| Compound | Symmetry | Theory | Result |
|---|---|---|---|
| W2MoSe9 | Cmmm | PET-OMAD-S (machine-learned potential) | unit-cell volume (Z = 2) 754.1 Å³ |
| Li7Sn2 | P-3m1 | r²SCAN | unit-cell volume (Z = 1) 159.9 Å³ |
| MnPbAl2 | I4/mmm | r²SCAN | unit cell volume 151.7 Å³; number of atoms in the cell 8 |
| La2AuGe | Fm-3m | LDA | cell volume V (16 atoms) 400.4 Å³ |
| delafossite CoO2Pt | - | GGA-PBEsol | unit-cell volume (hexagonal axes, 12 atoms) 121.0 Å³; volume per atom 10.09 Å³ |
| ScPdSb2 | P4/nmm | SevenNet-l3i5 (machine-learned potential) | unit cell volume 176.9 Å³; number of atoms in the cell 8 |
| Ti2RuCu | P4/mmm | GGA-PBEsol | unit cell volume 56.22 Å³; number of formula units Z 1 |
| Cu3CSe | Amm2 | GGA-PBE | cell volume V 130.5 Å³; number of formula units Z 2 |
| ordered Mg0.5Hg0.5Se | P3m1 | MACE-MPA-0 (machine-learned potential) | conventional cell volume 116.3 Å³; number of atoms in the cell 4 |
| Zn2HfTiN4 | Pc | r²SCAN | volume of the unit cell (16 atoms) 202.4 Å³; volume per atom 12.65 Å³ |
| Ga2S2Te | I41md | GGA-PBEsol | conventional cell volume 502.4 Å³; number of formula units Z 4 |
| LiFePdF6 | R3 | r2SCAN+U | unit cell volume (hexagonal axes, 27 atoms) 333.7 Å³; volume per atom 12.36 Å³ |